DFT results

Ca3In12Sn (P4/mmm) was studied in DFT-r2SCAN, where its Bader partial charge averaged over Ca sites equals 1.30 e, its Bader partial charge averaged over In sites equals -0.32 e and its Bader partial charge averaged over Sn sites equals -0.12 e.